GGA-PBEsol predicts that Ir₃AlSi₃ in P4₁ has a unit cell volume (28 atoms) of 413.0 Å³ and a volume per atom of 14.75 Å³.
GGA-PBEsol gives Zn₃SnSi₂O₈ in C2/m a unit cell volume (28 atoms) of 351.0 Å³ and a volume per atom of 12.54 Å³.
revPBE+D3(BJ) gives Mg₂SSe in P3m1 a unit cell volume of 94.31 Å³ and a number of formula units Z of 1.
BEEF-vdW predicts that HfTi₂N in Cmmm has a unit cell volume (8 atoms) of 119.5 Å³ and a volume per atom of 14.94 Å³.
r²SCAN predicts that MoO₃ (molybdenum(VI) oxide) in P2₁2₁2 has a unit cell volume (80 atoms) of 1146 Å³.
PET-OMat-S (machine-learned potential) predicts that AgGaSSe in I2₁2₁2₁ has a unit cell volume (Z = 4) of 381.6 Å³.
MACE-MPA-0 (machine-learned potential) gives Na₆Si₂O₇ (sodium pyrosilicate) in C2/m a unit cell volume (Z = 6) of 1331 Å³.
PET-OMAD-S (machine-learned potential) predicts that In4HgTe3 in P2/c has a unit cell volume of 457.5 Å³ and a number of formula units Z of 2.